{"formula": "Na2Cu4S3", "sg": "C2/m", "case": "holes", "xc": "r2SCAN + SOC", "remark": "The undoped crystal's own electrons and holes change the coefficient by 10 μV/K or more up to 10¹⁹ per cm³ at 300 K, up to 10²⁰ at 600 K and up to 10²⁰ at 900 K, and the second set's often at heavier doping and lower temperature too. Those values hang on the gap, and on giving electrons and holes the same relaxation time. r2SCAN usually makes a gap too narrow. HSE06 gives these bands a gap of 0.78 eV", "600 K Seebeck coefficient when doped to 1e+18 carriers per cubic centimeter [μV K⁻¹]": 62, "600 K Seebeck coefficient when doped to 1e+19 carriers per cubic centimeter [μV K⁻¹]": 132, "600 K Seebeck coefficient when doped to 1e+20 carriers per cubic centimeter [μV K⁻¹]": 194, "600 K Seebeck coefficient when doped to 1e+21 carriers per cubic centimeter [μV K⁻¹]": 55}
{"formula": "Ca2Sc2Si2O", "sg": "I4/mmm", "xc": "DFT-r2SCAN", "unsigned quadrupole coupling constant (QCC) of Sc [MHz]": 12.7, "highest nuclear quadrupole resonance frequency of scandium [MHz]": 2.63, "Si-site V_zz [×10²¹ V/m²]": -0.57, "EFG asymmetry parameter η at the Si site": 0.00, "O-site V_zz [×10²¹ V/m²]": 0.58, "EFG asymmetry parameter η at the O site": 0.00}
{"formula": "Au2Al2Se3S", "sg": "C2, monoclinic", "xc": "DFT-HSE06", "calculated bandgap [eV]": 2.72}
{"formula": "Na2SiTeO6", "sg": "R3, rhombohedral", "xc": "DFT-r2SCAN", "electron effective mass [m₀]": 0.57}